First-principles data

tetragonal BaSrCa₄P₂Sb₂ (space group No. 107) was studied in SCAN+rVV10, where its volume equals 36.3 Å³ per atom.
Na3TiF8 (space group Cmcm) was studied in HSE06, where its computed least direct gap equals 4.38 eV.
tetragonal tin fluoride SnF₄ (space group No. 141) was studied in r²SCAN, where its hole mass (in the ab plane) equals 17 m_e and its hole mass (along c) equals 2.2 m_e.
Within r²SCAN+rVV10, P-6m2 NbN(10-10) on Fm-3m Li2Te(111), fit 2 is found to have a shortest distance across of 2.05 Å and an interface dipole of 1.07 eV.
orthorhombic intermetallic Mn₅Ru (space group No. 38) was studied in GGA-PBEsol, where its density of states within about 0.2 eV of the Fermi level equals 1.233 states/eV per atom.
monoclinic CH₈GaN (space group No. 15) was studied in r²SCAN+rVV10 shifted to the HSE06 gap, where its onset of direct absorption at 1 per μm equals 6.59 eV, its computed onset above band gap equals 0.17 eV, its onset of direct absorption at 10 per μm equals 6.79 eV, its direct absorption at 589 nm equals 0.00 per μm and its efficiency of an ideal solar cell 0.5 μm thick by direct absorption equals 0.0 %.
Within r²SCAN, a neutral native Mg interstitial in tetragonal magnesium yttrium tin nitride Mg₂YSnN (space group No. 123) (calculated in a cell of 30 atoms) is found to have a largest shift of a host atom of 1.186 Å.
trigonal intermetallic Ti₄Ir₂Cu₃ (space group No. 164) was studied in r²SCAN, where its computed band gap with spin-orbit coupling equals 0.00 eV.
Within GGA-PBEsol, SrLaAu2P2 (space group P-3m1) is found to have an energy of formation of -1.01 eV per atom.
Ag substituting for Pt (10-fold site) in YScPt2 (space group P21/m) (1 in 16) was studied in r²SCAN, where its lattice constant a equals 5.760 Å, its lattice constant b equals 4.547 Å, its lattice constant c equals 6.531 Å, its mean distance from the doped site to its 10 nearest neighbours equals 3.020 Å and its change in volume per atom equals 0.437 %.
hexagonal barium strontium manganese oxide BaSr₃Mn₄O₁₂ (space group No. 187) was studied in r²SCAN+U, where its hole mass (in the ab plane) equals 1.7 m_e and its hole mass (along c) equals 3.2 m_e.
Within GGA-PBEsol, a Fe atom occupying a Cu lattice site in cubic intermetallic Mg₂NiCu (space group No. 225) (on 1 of 8 sublattice sites) is found to have a substitution energy of 1.22 eV.
tetragonal AgInSe₂(110)/tetragonal AgInS₂(110), fit 2 was studied in r²SCAN+rVV10 with dielectric-dependent hybrid r²SCAN band edges (remark: not checked against measurements), where its valence offset (film less substrate) equals 0.57 eV and its conduction offset (film less substrate) equals -0.15 eV.
orthorhombic RbNaGeO₃ (space group No. 33) was studied in r²SCAN, where its electron density of states mass equals 0.42 m_e, its effective density of conduction states at 300 K equals 6.9e+18 per cm³, its distance to the next conduction band equals 1.21 eV, its hole mass equals 6.7 m_e, its hole density of states mass equals 8.9 m_e and its effective density of valence states at 300 K equals 6.7e+20 per cm³.
monoclinic intermetallic La₈In₃ (space group No. 12) was studied in r²SCAN, where its elastic constant (C46) equals -2.9 GPa.
Al2PN (space group R-3m) was studied in r²SCAN, where its net moment equals 0.00 μB per atom.
Within derived from diffusion Monte Carlo on cohesion (with LDA's fixed nodes) and from the RPA on formation and cohesion (on r²SCAN's orbitals), monoclinic aluminum iodide AlI₃ (space group No. 12) is found to have a shortfall of the RPA's cohesive energy of 0.18 eV per atom.
glassy ZrO₂–Al₂O₃–TiO₂ (74.2 mol% ZrO₂, 12.4 mol% Al₂O₃, 13.5 mol% TiO₂) was studied in r²SCAN+rVV10 (remark: a learned potential made the glass; this method failed its lab check; its conductivities tend to be low), where its Allen-Feldman thermal conductivity at 300 K equals 1.06 W/(m K) and its thermal diffusivity at 300 K equals 0.419 mm²/s.
C9H13ClNO2P (space group P-1) was studied in r²SCAN + spin-orbit coupling, where its valence spin splitting equals 0.00 meV, its valence spin splitting coefficient α equals 0.00 eV Å, its conduction spin splitting equals 0.00 meV and its conduction spin splitting coefficient α equals 0.00 eV Å.
Within r²SCAN+rVV10 with HSE06 band edges, tetragonal MgF₂(110)/hexagonal CdS(11-20), fit 2 is found to have a valence offset (film less substrate) of -4.20 eV and a conduction offset (film less substrate) of 3.24 eV.
Within r²SCAN, orthorhombic plutonium iron hydride PuFeH₅ (space group No. 71) is found to have a site moments (Pu) of 4.27 μB and a site moments (Fe) of -0.42 μB.
Within r²SCAN, AgZnInF6 (space group P-31c) (at 300 K) is found to have a median free path (heat carriers) of 5.8 nm, a median speed (heat carriers) of 1.5 km/s and a median lifetime (heat carriers) of 3.6 ps.
Within N12, Ga2InAsSb2 (space group Imm2) (+3% uniaxial strain along [001]) is found to have an energy relative to the unstrained cell of 4.425 meV/atom and a uniaxial stress, positive in tension of 1.764 GPa.
Within r²SCAN+U+rVV10, triclinic potassium manganese tin chloride K₂MnSnCl₆ (space group No. 2) is found to have an electron mass (at 10° from the normal to the ac plane) of 0.61 m_e, an electron mass (at 7° from [10−1]) of 1.2 m_e and an electron mass (at 11° from [1−11]) of 2.5 m_e.
triclinic zirconium platinum oxide Zr₆PtO (space group No. 2) was studied in r²SCAN, where its bulk modulus equals 114 GPa.
hexagonal yttrium indium oxide YInO₃ (space group No. 194) was studied in r²SCAN, where its electron mass (in the ab plane) equals 0.36 m_e and its electron mass (along c) equals 0.38 m_e.
Within LDA, the (10-10) surface of Sc4PdNi3 (space group R-3m) (6.5 Å film) is found to have a work function of 2.93 eV.
Within r²SCAN with HSE06 band edges, a native Mg interstitial in orthorhombic Mg₃SeS₂ (space group No. 71) (remark: further charges may be stable) is found to have a unpaired electrons (charge +2) of 0.00 and a unpaired electrons (charge +1) of 1.
Within r²SCAN+rVV10, Rb2Pu2ZrTe6 (space group C2/m) is found to have a mean electron mass of 47.00 electron masses.
Within r²SCAN, rhombohedral intermetallic Mn₄Co₃ (space group No. 148) (remark: metallic, and in good metals electrons carry most of the heat) is found to have a bulk over shear modulus of 1.63, a longitudinal sound speed of 6.24 km/s, a transverse sound speed of 3.62 km/s, a mean sound speed of 4.02 km/s, a Debye temperature of 525 K and a minimum lattice thermal conductivity of 1.4 W/(m K).
Within r²SCAN with HSE06 band edges, S on O's site in Nb2P4O15 (space group P21) (site 2a at 0.16 0.21 0.32, in the growth that favours it most) (remark: further charges may be stable) is found to have a formation energy with Fermi level in mid gap of 0.14 eV.
Free holes in orthorhombic AgNO₂ (space group No. 44) was studied in HSE06 + spin-orbit coupling, where its highest power factor over relaxation time (300 K) equals 16 ×10¹⁰ W/(m K² s), its highest power factor over relaxation time (600 K) equals 46 ×10¹⁰ W/(m K² s) and its highest power factor over relaxation time (900 K) equals 72 ×10¹⁰ W/(m K² s).